First-principles data

1. Zn$_7$CdSe$_8$ (space group F$\bar{4}$3m, cubic), vacant Se site (VSe), 16e (0.87, 0.87, 0.87): DD-RSH-CAM (remark: further charges may be stable) (2+/0) defect level above the top of the valence band 1.50 eV, (2+/0) defect level below the bottom of the conduction band 1.33 eV